DFT results

Q: What does DFT-HSE06 give for Cu<sub>2</sub>O (copper oxide) (P2<sub>1</sub>/m, no. 11)?
A: The ε<sub>inf</sub> is 7.83, the refractive index n is 2.80, the birefringence is 0.741, the normal-incidence reflectance below the band gap is 0.224 and the electronic part of the polarisability (α<sub>el</sub>) is 6.21 Å³ per formula unit.
In the lab, Cu2O (Pn-3m) shows an electronic permittivity of 6.25. In the lab, Cu2O (cuprite, Pn-3m) shows a refractive index of 2.849 (298 K, red light).

Q: What does DFT-r2SCAN give for Ba<sub>3</sub>SrNb<sub>2</sub>O<sub>9</sub> (barium strontium niobium oxide) (P-3m1, no. 164)?
A: The ε<sub>inf</sub> is 4.23, the frequency of the lowest Γ-point optical mode is -88 cm-1 and the highest phonon frequency at Γ with the non-analytical term correction is 829 cm-1.

Q: What does DFT-r2SCAN give for the Na-Sr-Sn compound Na<sub>10</sub>SrSn<sub>12</sub> (I-43m, no. 217)?
A: The ε<sub>inf</sub> is 12.2, the ε<sub>ionic</sub> is 5.24, the refractive index n is 3.49, the birefringence is 0.000, the normal-incidence reflectance below the band gap is 0.308 and the electronic part of the polarisability (α<sub>el</sub>) is 134 Å³ per formula unit.

Q: What does r²SCAN+U and HSE06 give for Sr4CoMn2O9 (P1)?
A: The ε<sub>inf</sub> is 4.23, the ε<sub>ionic</sub> is 13.4, the refractive index n is 2.06, the birefringence is 0.209, the normal-incidence reflectance below the band gap is 0.119 and the electronic part of the polarisability (α<sub>el</sub>) is 25.6 Å³ per formula unit.

Q: What does r²SCAN and r²SCAN+rVV10 give for PtSe2 (Pbca) (remark: has imaginary modes)?
A: The ε<sub>inf</sub> is 11.3, the refractive index n is 3.36, the birefringence is 1.057, the normal-incidence reflectance below the band gap is 0.293, the electronic part of the polarisability (α<sub>el</sub>) is 12.7 Å³ per formula unit and the max. polar LO freq. is 246 cm-1.

Task: estimate the DFT-HSE06 result for LaLuO3 (Pnma).
Answer: ε<sub>inf</sub> 4.08, refractive index n 2.02, birefringence 0.049, normal-incidence reflectance below the band gap 0.114 and electronic part of the polarisability (α<sub>el</sub>) 8.85 Å³ per formula unit

Task: estimate the r²SCANh result for Cs<sub>2</sub>LuGaO<sub>4</sub> (cesium lutetium gallium oxide) (P1, no. 1).
Answer: ε<sub>inf</sub> 2.96, frequency of the lowest Γ-point optical mode 12 cm-1 and highest phonon frequency at Γ with the non-analytical term correction 833 cm-1

Q: What does DFT-r2SCAN give for BeBaSiO<sub>4</sub> (Cm, no. 8)?
A: The ε<sub>inf</sub> is 2.82, the ε<sub>ionic</sub> is 6.28, the refractive index n is 1.68, the birefringence is 0.025, the normal-incidence reflectance below the band gap is 0.064 and the electronic part of the polarisability (α<sub>el</sub>) is 8.63 Å³ per formula unit.